At the r²SCAN level, vanadium antimonate (VSbO4) in I41md, tetragonal shows a calculated least direct gap of 0.69 eV. At the HSE06 level, the manganese iron selenide Mn3Fe2Se6 in P-3m1, trigonal shows a calculated least direct gap of 1.14 eV. At the r²SCAN level, Gd2S3 in Pnma shows a calculated least direct gap of 0.93 eV. At the HSE06 level, the lithium thallium chloride LiTlCl4 in P-42c, tetragonal shows a calculated least direct gap of 3.81 eV, a density of 3.14 g/cm³ and an energy above competing phases of 5 meV/atom.